rhombohedral MgCo3Si7 (space group R-3c) by DFT-r2SCAN => Vzz(Mg) 0.74 ×10²¹ V/m², Mg-site field-gradient asymmetry parameter 0.00, Mg quadrupolar coupling constant CQ (absolute value) 3.56 MHz, highest nuclear quadrupole resonance frequency of magnesium 1.07 MHz, Vzz(Co) -3.04 ×10²¹ V/m², Co-site field-gradient asymmetry parameter 0.34